formula; theory; acceptor ionization energy [eV]
Al-doped 4H-SiC (10^19.55 cm⁻³) grown at 1700 °C with an anion share of 1; HSE06 with charged-cell correction; 0.213